Calculated properties

r²SCAN run on YPd2Al3 [P6/mmm] finished: highest vibration at Γ, without the longitudinal shift = 457 cm⁻¹, lowest optical vibration = 130 cm⁻¹, frequency of Y in step with its own copies = 135 cm⁻¹
r²SCAN run on monoclinic SrHgF4 [C2/c] finished: highest vibration at Γ, without the longitudinal shift = 389 cm⁻¹, strongest Raman line between 120 and 400 cm⁻¹ = 123 cm⁻¹, scattering efficiency of the strongest Raman line between 120 and 400 cm⁻¹ = 79.3 10⁻⁹ per cm and steradian, scattering efficiency of all the Raman lines between 120 and 400 cm⁻¹, longitudinal ones aside = 205.5 10⁻⁹ per cm and steradian, share of the strongest Raman line between 120 and 400 cm⁻¹ in the spectrum's area = 24 %
r2SCAN+rVV10 run on ScAlO3 [R3c] finished: highest vibration at Γ, without the longitudinal shift = 727 cm⁻¹, strongest Raman line between 120 and 400 cm⁻¹ = 275 cm⁻¹, scattering efficiency of the strongest Raman line between 120 and 400 cm⁻¹ = 24.5 10⁻⁹ per cm and steradian, scattering efficiency of all the Raman lines between 120 and 400 cm⁻¹, longitudinal ones aside = 100.7 10⁻⁹ per cm and steradian, share of the strongest Raman line between 120 and 400 cm⁻¹ in the spectrum's area = 12 %
r²SCAN run on CeMg2Si2-type BaPd2As2 finished: highest vibration at Γ, without the longitudinal shift = 216 cm⁻¹, lowest optical vibration = 74 cm⁻¹, frequency of Ba in step with its own copies = 73 cm⁻¹